DFT results

According to DFT-LDA, TaTi3C2N2 [P-6m2, #187] (remark: doubtful: it includes the strain energy of another functional's geometry) has a formation enthalpy of -1.50 eV atom⁻¹. According to r²SCAN, pyrochlore Y2Ti2O7 has a formation enthalpy of -3.65 eV atom⁻¹. When Y2Ti2O7 (Fd-3m) is measured, the formation enthalpy is -3874 kJ/mol, or -3.65 eV/atom (298 K). According to r²SCAN, Mg6In12Sn [R-3m, #166] has a formation enthalpy of -0.01 eV atom⁻¹. At the r²SCAN level, MgGa2SnN4 [I-42m, #121] shows a formation enthalpy of -0.53 eV atom⁻¹. According to r²SCAN, TiIrAl5 [P4/mmm, #123] has a formation enthalpy of -0.60 eV atom⁻¹. At the r²SCAN level, Ni2Mo3N6 [P63/mcm] shows a formation enthalpy of -0.27 eV atom⁻¹. At the WC level, Rb2AgBr7 [I4/mmm] (remark: doubtful: it includes the strain energy of another functional's geometry) shows a formation enthalpy of -0.92 eV atom⁻¹. At the GGA-PBEsol level, InB4NP4 [R3m, #160] shows a formation enthalpy of -0.33 eV atom⁻¹.